Simulation summary

ZnBi2O6 in P42/mnm was studied in PET-OMat-S (machine-learned potential), where its unit cell volume equals 244.2 Å³ and its number of atoms in the cell equals 18.
ZrSn6 in Fm-3m was studied in PBEsol, where its unit cell volume equals 730.5 Å³ and its number of atoms in the cell equals 28.
Within PBEsol, hydrophilite (calcium dichloride) is found to have a unit cell volume of 163.9 Å³ and a number of formula units Z of 2.
FeTcO3 in Pna21 was studied in r2SCAN+U, where its unit cell volume equals 210.8 Å³ and its number of formula units Z equals 4.